When a random alloy of Cd0.643Mg0.357SiAs2 (I-42d) is calculated with HSE06, the calculated electronic band gap Eg with SOC included is 1.73 eV.
We ran r2SCAN on the (110) surface plane of Hf2Al2O7 (Fd-3m) (remark: perhaps lowered by a distortion) and found that its surface energy γ is 1.24 J m-2.
When VFeCa2O6 (P21/c) is calculated with r2SCAN+U, the energy above the convex hull is 55 meV atom⁻¹ and the mass per unit volume is 4.32 g cm⁻³.
When SmSrTlBr6 (P-31c) is calculated with r2SCAN+rVV10 shifted to the HSE06 gap, the static refractive index n(0) is 1.85, the optical permittivity ε_opt is 3.42, the 589 nm refractive index is 1.90, the Δn (long-wavelength limit) is 0.021, the birefringence at 589 nm is 0.022 and the V-number is 24.
When Zr2Sc2O7 (Fd-3m) is calculated with Meep, on r2SCAN with the gap of HSE06, the flat-lens zone efficiency at λ = 365 nm is 76.6 %.
When AuZr2 (I4/mmm) is calculated with r2SCAN, the unscreened Drude plasma frequency ħω_p is 3.70 eV, the lowest principal unscreened plasma frequency is 3.59 eV, the lowest plasmon energy is 14.05 eV, the LSPR quality factor −ε′/ε″ (λ = 633 nm) is 0.03, the fraction of incident sunlight absorbed by an opaque specimen is 41 % and the T_lum (film thickness 10 nm) is 19 %.
We ran r2SCAN+U on MoCrSiO6 (P42nm) (calculated at 600 K) and found that its lattice thermal conductivity along the a axis is 13 W/(m·K), its κL,b is 13 W/(m·K) and its lattice thermal conductivity along the c axis is 13 W/(m·K).
When the (0001) surface plane of SnZnBa (P63/mmc) (half a layer of Ba termination above ZnSn) is calculated with r2SCAN, the WF is 1.21 eV.
When In2Se3-tet on GaTe is calculated with r2SCAN+rVV10, the binding energy between the layers is 11.8 meV/Å², the interlayer spacing is 3.70 Å and the interfacial dipole shift is 0.0692 eV.
We ran r2SCAN on ZnPdRhTi (I-4m2) and found that its heat of formation is -0.73 eV per atom.
We ran r2SCAN on VTiMnSe2S2 (Cm) and found that its mean atoms-in-molecules (AIM) basin volume for Mn is 11.5 Å³, its mean atoms-in-molecules (AIM) basin volume for Ti is 9.5 Å³, its mean atoms-in-molecules (AIM) basin volume for V is 10.5 Å³, its mean atoms-in-molecules (AIM) basin volume for Se is 26.6 Å³ and its mean atoms-in-molecules (AIM) basin volume for S is 24.9 Å³.
When Ir3Mg (Imm2) (-2.25% biaxial strain parallel to (001)) is calculated with vdW-DF-cx, the cell volume per atom is 14.0 Å3/atom.